First-principles data

Crystal  Space group  Case  Theory  Remark  Magnetic moment per atom [μ_B/atom]
CaCu5-type SrCu5  P6/mmm  -  r²SCAN  -  0.0
monoclinic HfTeSe$_{2}$  P2$_{1}$/m  -  vdW-DF-cx  -  0.0
hexagonal ScPdTe$_{3}$  P6$_{3}$/mmc  -  r2SCAN+rVV10  -  0.0
monoclinic ZrCr$_{2}$Te$_{4}$  C2/m  -  r2SCAN+rVV10  -  1.1
orthorhombic MoV$_{2}$Ge$_{6}$  C222  -  r²SCAN  -  0.0
trigonal CrBaPO$_{6}$  P312  -  HSE  -  0.1
trigonal Np$_{2}$AsH$_{2}$Se  P$\bar{3}$m1  -  r²SCAN  -  1.2
monoclinic V$_{4}$Mg$_{2}$O$_{9}$  C2/c  -  r²SCAN  -  0.4
AgGeF3  Cmc21  -  r²SCAN  -  0.0
cubic Ir$_{2}$Fe$_{2}$O$_{7}$  Fd$\bar{3}$m  -  r²SCAN  not the ground state  0.7
monoclinic IrIn$_{2}$O$_{5}$  Cc  -  r²SCAN  the magnetic order is undecided  0.0
orthorhombic Sn$_{2}$VZr$_{8}$  Immm  -  r²SCAN  -  0.1
Hg$_{3}$Eu  -  slab cut parallel to the (0001) plane, about 8 Å thick, with Y for the outermost Eu  PBEsol+SOC  -  0.6
rhombohedral PtPd$_{2}$Sr$_{4}$  R$\bar{3}$m  -  r²SCAN  -  0.0
hexagonal Ni$_{3}$MgSi$_{2}$  P6/mmm  -  r²SCAN  -  0.0
Ni$_{2}$CrO$_{5}$B ludwigite  -  -  r2SCAN+U  -  0.0
NaBaHgSb  P4/nmm  -  r²SCAN  -  0.0
orthorhombic Rh$_{2}$Co$_{3}$  Immm  -  r²SCAN  -  1.6
orthorhombic Al$_{5}$ReMn$_{2}$  Amm2  -  HSE  -  0.8
orthorhombic VCa$_{2}$O$_{3}$  Immm  +1.6% uniaxial strain along [010], other dimensions held  HISS  -  0.0
orthorhombic CaAlO$_{4}$B  Ccc2  -  r²SCAN  -  0.0
LiCaP  P4/nmm  -  LAK  -  0.0
c-boron monoarsenide  -  -  r2SCAN+rVV10  -  0.0
orthorhombic RhLi$_{3}$O$_{4}$  Cmmm  -2% biaxial strain in the (010) plane  TASK  -  0.0
K2AgF4  Cmce  -  r²SCAN  -  0.1
Cs2MnSnS4  Fddd  -  r2SCAN+rVV10  -  0.0
KSrCeCl6  P-31c  -  r2SCAN+U  -  0.1
tetragonal CoMoTi$_{6}$  I4/mmm  -  r²SCAN  -  0.0
Cr2OSeBr2  Pmmn  at 1 GPa  HSE  -  1.0
monoclinic CrRbF$_{3}$  C2/m  -  ωB97X  -  0.8
triclinic CrIn$_{2}$MnO$_{6}$  P1  -  r2SCAN+U  -  0.0
tetragonal NpAsP  P4/nmm  -  r²SCAN  -  0.0